Computed values

Task: estimate the r2SCAN with HSE06 band edges result for a S atom occupying a N lattice site in SrC2O2N2 in R3c (18b position, fractional coordinates 0.02, 0.12, 0.64, equilibrated with the material's decomposition products).
Answer: defect formation enthalpy with the Fermi energy at midgap 3.23 eV

Task: estimate the r2SCAN+rVV10 result for AuGaI3Br in P1.
Answer: effective mass mn* for electrons 8° away from [1−10] 0.56 m_0, me* (10° from c*) 0.99 m_0 and effective mass mn* for electrons 8° away from [110] 1.2 m_0

Task: estimate the HSE06 result for In4AlN5 (indium aluminum nitride) in Cm (under biaxial strain of -1.5% in the (001) plane).
Answer: calculated band gap 1.12 eV

Q: What does HISS+SOC give for C16H12N2O8PtS4 in P-1 (P = 8 GPa)?
A: The calculated smallest valence-to-conduction band gap at the same k-point is 2.256 eV.

Task: estimate the band alignment in G0W0 (on r2SCAN's bands) result for the (001) surface of BiSe2 in C2/m (remark: from the mean of two unlike faces).
Answer: surface G0W0 ionization potential 5.41 eV, surface EA (G0W0) 4.33 eV, G0W0 hole injection barrier from CdTe at the lowest-energy surface -0.88 eV, limiting energy barrier from CdTe calculated with one-shot GW -0.88 eV and G₀W₀ CBO vs. CdTe at the lowest-energy facet 0.16 eV

Q: What does r2SCAN+rVV10 shifted to the HSE06 gap give for Ca3OTe2 in C2/c?
A: The refractive index along the b axis at 589 nm is 2.39, the index of refraction at 589 nm along a principal axis tilted 34° from a is 2.43 and the RI at 589 nm (38° from the c axis) is 2.46.

Q: What does r2SCAN+rVV10 shifted to the HSE06 gap give for HfTeSe4 in P2/m?
A: The refractive index in the long-wavelength limit is 3.78, the ε_inf is 14.3, the index of refraction at 589 nm is 4.96, the optical anisotropy Δn in the long-wavelength limit is 1.041, the 589 nm birefringence is 2.029 and the direct absorption edge (α = 1 μm⁻¹) is 1.38 eV.

Q: What does r2SCAN with HSE06 band edges give for ZnO (000-1) with a Pt3Zn overlayer (remark: this method failed its lab check)?
A: The n-type barrier height is 0.32 eV and the p-type barrier height is 2.18 eV.

Task: estimate the r2SCAN result for EuNb2O6 (europium niobium oxide) in Pnma.
Answer: O 2p electron count per atom (filled states) 4.8 and centre of gravity of the occupied O 2p states with respect to the top of the valence band -5.42 eV

Q: What does WC give for Ir4Al5Ge (iridium aluminum germanide) in Cmmm?
A: The calculated band gap is 0.00 eV.

Q: What does r2SCAN+U give for Ba2NiOsO6 (barium nickel osmium oxide) in P-3m1?
A: The plasma frequency is 0.75 eV, the r.m.s. Fermi speed is 0.75 ×10⁵ m/s, the figure of merit ρ0λ is 80.3 ×10⁻¹⁶ Ω m², the smallest intraband plasma frequency is 0.12 eV, the max. plasma freq. is 0.92 eV and the resistivity scaling figure of merit ρλ for the best axis is 54.4 ×10⁻¹⁶ Ω m².

Q: What does r2SCAN+U+rVV10 shifted to the HSE06 gap give for Fr3Fe2Br8 (francium iron bromide) in Cm?
A: The calculated absorption threshold measured from the band-gap energy is 0.31 eV, the direct absorption edge (α = 10 μm⁻¹) is 3.33 eV, the α_dir(589 nm) is 0.00 per μm and the ideal solar cell efficiency for a 0.5 μm thick absorber with direct absorption only is 5.9 %.

Q: What does r2SCAN+U give for K2BaUF8 (potassium barium uranium fluoride) in I-4m2?
A: The unsigned on-site spin magnetic moment (U, w/ SOC) is 1.61 μ_B and the total ms (with SOC) is 1.90 μB per formula unit.

Q: What does HSE06 + SOC give for NaAlGe (sodium aluminum germanide) in P4/nmm?
A: The undoped thermopower at 300 K with ∇T along a is 30 uV/K, the undoped thermopower at 600 K with ∇T along a is 49 uV/K, the undoped thermopower at 900 K with ∇T along a is 52 uV/K, the c-axis Seebeck coefficient αc (undoped, T = 300 K) is 64 uV/K, the c-axis Seebeck coefficient αc (undoped, T = 600 K) is 94 uV/K and the c-axis Seebeck coefficient αc (undoped, T = 900 K) is 83 uV/K.

Q: What does HSE06 + SOC give for free holes in CdZn3Se4 (cadmium zinc selenide) in P-4m2?
A: The maximum power factor divided by relaxation time at 300 K is 7.0 ×10¹⁰ W/(m K² s), the maximum power factor divided by relaxation time at 600 K is 19 ×10¹⁰ W/(m K² s) and the maximum power factor divided by relaxation time at 900 K is 31 ×10¹⁰ W/(m K² s).

Task: estimate the r2SCAN result for BiRhTiO6 (bismuth rhodium titanium oxide) in P312.
Answer: Bi phonon band center 117 cm-1, Rh phonon band center 246 cm-1, Ti phonon band center 239 cm-1 and O phonon band center 412 cm-1

Q: What does r2SCAN+rVV10 give for C8H6BrNS2 in P21?
A: The C 2p electron count per atom (filled states) is 2.7, the centre of gravity of the occupied C 2p states with respect to the top of the valence band is -5.35 eV, the H 1s electron count per atom (filled states) is 0.6, the centre of gravity of the occupied H 1s states with respect to the top of the valence band is -5.89 eV, the N 2p electron count per atom (filled states) is 3.6 and the centre of gravity of the occupied N 2p states with respect to the top of the valence band is -4.03 eV.

Q: What does r2SCAN give for the Ag-Zn-Ga compound AgZnGa5 in C2/c?
A: The Ga 4p electron count per atom (filled states) is 2.1 and the centroid of the occupied Ga 4p PDOS (EF = 0) is -3.88 eV.

Task: estimate the r2SCAN result for the Y-Ta-Al compound YTaAl in P4/nmm.
Answer: Vzz(Y) -4.65 ×10²¹ V/m², asymmetry parameter of the electric field gradient at Y 0.00, Vzz(Ta) -3.70 ×10²¹ V/m², asymmetry parameter of the electric field gradient at Ta 0.00, magnitude of e²qQ/h at the Ta site 283 MHz and maximum tantalum nuclear quadrupole resonance (NQR) frequency 60.7 MHz

Task: estimate the r2SCAN result for Ca2NiAsN in P4/mmm.
Answer: Vzz(N) -3.25 ×10²¹ V/m², asymmetry parameter of the electric field gradient at N 0.00, magnitude of e²qQ/h at the N site 1.61 MHz and maximum nitrogen nuclear quadrupole resonance (NQR) frequency 1.20 MHz

Task: estimate the r2SCAN+rVV10 result for C15H13N3 in P-1.
Answer: stiffness coefficient c44 8.2 GPa, stiffness coefficient c55 3.5 GPa, stiffness coefficient c66 1.9 GPa, stiffness coefficient c14 -0.9 GPa, stiffness coefficient c15 -1.7 GPa and stiffness coefficient c16 1.0 GPa

Q: What does r2SCAN give for Ba3Ta6Si4O26 in P-62m?
A: The u_rms,∥c(Ba, 298 K) is 0.086 Å, the Ba RMS displacement ⊥ c at 298 K is 0.090 Å, the u_rms,∥c(Ta, 298 K) is 0.069 Å, the Ta RMS displacement ⊥ c at 298 K is 0.058 Å, the u_rms,∥c(Si, 298 K) is 0.061 Å and the Si RMS displacement ⊥ c at 298 K is 0.060 Å.

Task: estimate the r2SCAN+U+rVV10 result for Tl5CoCl8 in I-4m2.
Answer: atomic volume 33.9 A^3/atom

Q: What does r2SCAN+rVV10 give for Li2PdBr6 (lithium palladium bromide) in P-31m?
A: The calculated largest spacing between adjacent energy levels near the Fermi level is 1.279 eV and the calculated energy gap between occupied and unoccupied states is 1.279 eV.

Task: estimate the r2SCAN result for the Np-Ir compound NpIr2 in Fd-3m.
Answer: total DOS at the Fermi energy calculated with SOC 1.25 per eV per atom

Q: What does HSE06 give for a (1 0 2) slab of Cd4TeSeS2 in I-42m (outermost layer Cd, subsurface Cd2TeSeS2, from the bulk band edges)?
A: The CBM depth below vacuum is 4.60 eV.

Q: What does PBEsol+DMFT give for Mg6FeCoC8 in P-1?
A: The largest paramagnetic-state d-shell local moment at long times is 1.005 μ_B, the largest instantaneous d-electron local moment is 1.786 μ_B and the mass enhancement m*/m is 2.716.

Q: What does r2SCAN give for the Ta-Re-Tc compound Ta6ReTc in I4/mmm?
A: The average atomic basin volume of tantalum from Bader analysis is 16.3 Å3, the average atomic basin volume of rhenium from Bader analysis is 20.5 Å3 and the average atomic basin volume of technetium from Bader analysis is 18.1 Å3.

Q: What does r2SCAN give for AgGeSiP3 in Cm (600 K)?
A: The median mean free path of heat-carrying phonons is 81 nm, the v_median of heat-carrying phonons is 2.9 km/s and the median τph (heat carriers) is 25 ps.

Task: estimate the r2SCAN result for ScMoO4Br in C2/m.
Answer: NN Mo–O separation 1.76 Å, NN Sc–O separation 2.07 Å and NN Sc–Br separation 2.69 Å

Q: What does PBEsol give for the Ni-Au-Sn compound Ni3AuSn2 in P6/mmm?
A: The in-plane ρ0 × λ (⊥ c) is 20.67 10⁻¹⁶ Ω m², the (ρλ)_c is 9.374 10⁻¹⁶ Ω m², the ν (Hill average) is 0.328, the vL (polycrystal) is 4.483 km/s, the vt (polycrystal) is 2.267 km/s and the θD from the mean sound velocity is 298.1 K.

Task: estimate the r2SCAN result for MgZrO3 in R-3.
Answer: elastic shear modulus 77 GPa and E 198 GPa